Simulation summary

We ran r²SCAN on Na3ClI2 (Imm2) and found that its calculated minimum direct band gap is 4.288 eV.
We ran HSE06+D3 on tin dibromide (Pnma) and found that its frequency of the highest optical mode at Γ calculated with the HSE06 hybrid functional, neglecting LO–TO splitting is 179 cm⁻¹, its absolute Raman efficiency of the dominant line above 50 cm⁻¹ at the HSE06 level is 1971.2 10⁻⁹ per cm and steradian, its area of the dominant Raman line normalised to that of the whole spectrum, from the HSE06 hybrid functional is 32 %, its HSE06 Raman efficiency summed over all non-longitudinal modes above 50 cm⁻¹ is 6078.0 10⁻⁹ per cm and steradian and its HSE06 Raman shift of the most intense line is 143 cm⁻¹.
When scandium orthoniobate (C2/m) is calculated with r²SCAN, the elastic modulus c44 is 30.6 GPa, the elastic modulus c55 is 37.5 GPa, the elastic modulus c66 is 44.7 GPa, the elastic modulus c15 is 0.3 GPa, the elastic modulus c25 is -1.7 GPa and the elastic modulus c35 is 11.4 GPa.
When AgAu2 (P-3m1) is calculated with r²SCAN, the mean ε2 over 800–2500 nm (interband only, no Drude term) is 18.
We ran r²SCAN on CaNiPd (Imma) and found that its EFG V_zz (Ca) is -0.24 ×10²¹ V/m², its EFG asymmetry (Ca) is 0.79, its Ca quadrupolar coupling constant C_Q (absolute value) is 0.235 MHz, its highest pure quadrupole resonance frequency of calcium is 0.047 MHz, its EFG V_zz (Ni) is 2.26 ×10²¹ V/m² and its EFG asymmetry (Ni) is 0.62.
We ran r²SCAN with HSE06 band edges on FeSn on GaN(0001) (remark: this method failed its lab check) and found that its electron injection barrier is 0.84 eV and its hole injection barrier is 2.31 eV.
We ran r²SCAN+rVV10 on C3H8ON2 (Fdd2) and found that its EFG V_zz (O) is -12.2 ×10²¹ V/m², its EFG asymmetry (O) is 0.87, its O quadrupolar coupling constant C_Q (absolute value) is 7.57 MHz, its highest pure quadrupole resonance frequency of oxygen is 2.05 MHz, its EFG V_zz (N) is -9.32 ×10²¹ V/m² and its EFG asymmetry (N) is 0.30.
When Ti0.48Ta0.25Hf0.07Te0.2O2.12 glass is calculated with r²SCAN+rVV10 (remark: a learned potential made the glass; this method failed its lab check; its conductivities tend to be low), the AF thermal conductivity at 100 K is 0.360 W m-1 K-1, the AF thermal conductivity at 150 K is 0.497 W m-1 K-1, the AF thermal conductivity at 200 K is 0.597 W m-1 K-1, the AF thermal conductivity at 250 K is 0.671 W m-1 K-1, the AF thermal conductivity at 400 K is 0.797 W m-1 K-1 and the AF thermal conductivity at 500 K is 0.838 W m-1 K-1.
We ran r²SCAN on Ni2PtCu5 (I4/mmm) and found that its real part ε_1 of the complex permittivity for 633 nm light is -9.8 and its optical dielectric constant (imaginary part, 633 nm) is 18.
When hole transport in Be2GeSiAs4 (I-4) is calculated with HSE06 with spin–orbit coupling, the thermopower at 600 K for a doping level of 1e+18 cm⁻³ is 550 μV/K, the thermopower at 600 K for a doping level of 1e+19 cm⁻³ is 355 μV/K, the thermopower at 600 K for a doping level of 1e+20 cm⁻³ is 180 μV/K and the thermopower at 600 K for a doping level of 1e+21 cm⁻³ is 68 μV/K.
When ZnCrTeO6 (P-31c) is calculated with r²SCAN, the E_hull is 62 meV per atom, the cohesive energy is 4.22 eV per atom, the crystallographic density D_x is 5.82 g cm⁻³ and the energy of formation including the spin-orbit interaction is -1.510 eV per atom.
When the (Ti_Hf–V_Hf) defect complex in hafnon (hafnium(IV) silicate) is calculated with PBE0 (remark: the host may rearrange around Ti_Hf–v_Hf(+1)), the charge-state transition level (0/1+) referenced to the VBM is 1.33 eV.
When a V_Al center in Ga3Al2P3S3 (Pmm2) (in the growth environment that most promotes this defect) is calculated with r²SCAN with HSE06 band edges, the formation energy E_f of the defect with charge +3 for a Fermi level at the top of the valence band is 2.20 eV, the formation energy E_f of the defect with charge +2 for a Fermi level at the top of the valence band is 2.64 eV, the formation energy E_f of the defect with charge +1 for a Fermi level at the top of the valence band is 2.44 eV, the formation energy E_f of the defect with charge 0 for a Fermi level at the top of the valence band is 3.13 eV, the formation energy E_f of the defect with charge -1 for a Fermi level at the top of the valence band is 3.91 eV and the formation energy E_f of the defect with charge -2 for a Fermi level at the top of the valence band is 5.52 eV.
When CoB (I41/amd) is calculated with r²SCAN, the avg. Bader vol. (Co) is 8.7 Å³ and the avg. Bader vol. (B) is 6.6 Å³.
We ran r²SCAN on HfCo8Zn3 (P3m1) and found that its PDOS(E_F) of hafnium 5d orbitals per eV per atom of Hf is 0.54, its PDOS(E_F) of cobalt 3d orbitals per eV per atom of Co is 0.98 and its PDOS(E_F) of zinc 3d orbitals per eV per atom of Zn is 0.014.
In experiments on Sc2Si2O7 (C2/m), the refractive index is 1.803 (at 589 nm, greatest principal value). When thortveitite-type scandium pyrosilicate is calculated with r²SCAN shifted to the HSE06 gap, the n_∞ is 1.76, the optical permittivity ε_opt is 3.09, the index of refraction at 589 nm is 1.78, the optical birefringence (λ → ∞) is 0.060, the optical birefringence at 589 nm is 0.063 and the Abbe value is 56.
When Nb2W3Al (R-3m) (on the lattice of Nb2V3Al) is calculated with vdW-DF3-opt2, the electronic density of states near the Fermi level (within about 0.2 eV) is 0.466 states/eV per atom.
We ran r²SCAN on AuZn4 (I4/m) and found that its 5d orbital population per Au atom (occupied states) is 9.8, its E_F-referenced center of mass of the occupied Au 5d partial DOS is -5.69 eV, its 3d orbital population per Zn atom (occupied states) is 10 and its E_F-referenced center of mass of the occupied Zn 3d partial DOS is -8.13 eV.
We ran r²SCAN+rVV10 on the 237Np Mössbauer parameters of K4YNp3Se8 (R-3m) and found that its Np Mössbauer shift δ (w.r.t. NpAl2) is 24 mm/s.
When YZrRu6B4 (Pmmm) is calculated with r²SCAN, the plasma frequency is 4.21 eV, the rms Fermi velocity ⟨v_F²⟩^(1/2) is 3.43 ×10⁵ m/s, the electrical resistivity times electron MFP is 11.2 ×10⁻¹⁶ Ω m², the plasma frequency along the direction where it is lowest is 3.33 eV, the maximum plasma frequency is 5.56 eV and the ρ_0λ along the best axis is 7.08 ×10⁻¹⁶ Ω m².
When Y2VIr4Si3 (P-4m2) is calculated with r²SCAN, the PDOS(E_F) of yttrium 4d orbitals per eV per atom of Y is 0.67, the PDOS(E_F) of vanadium 3d orbitals per eV per atom of V is 1.18, the PDOS(E_F) of iridium 5d orbitals per eV per atom of Ir is 0.30 and the PDOS(E_F) of silicon 3p orbitals per eV per atom of Si is 0.30.
When Fr2KYBr6 (Fm-3m) is calculated with SG4, the calculated minimum direct band gap is 4.141 eV.
When a Nb_Cu center in CaCuO2 (P4/mmm) (substituted fraction x = 1/8) is calculated with N12, the electronic density of states near the Fermi level (within about 0.4 eV) is 0.203 states/eV per atom.
We ran r²SCAN on Zr4In2CN (P-3m1) and found that its electronic density of states at the Fermi level N(E_F) is 0.34 per eV per atom.